Simulation summary

| Crystal | Space group | System | Method | Result | measured |
|---|---|---|---|---|---|
| RbSr3BiO6 | R-3c | element: Sr | r2SCAN, harmonic, at constant volume | harmonic vibrational heat capacity at 298 K calculated with r2SCAN 238 J/(mol K) | - |
| zinc-blende ZnS | F-43m | - | PET-OMAD-S (machine-learned potential) | αV/3 (300 K) 6.226 ppm/°C; thermodynamic Grüneisen parameter γth at 300 K 0.729; heat capacity at constant pressure (300 K) 45.22 J/(mol K); S_298.15 58.98 J/(mol K) | linear thermal expansion coefficient 6.8 10⁻⁶/K (sphalerite), Grüneisen parameter -0.14 (zincblende, low-temperature limit, from thermal expansion), heat capacity 45.8 J/(mol K) (sphalerite, 293 K), standard entropy 57.7 J/(mol K) (cubic, 298 K) |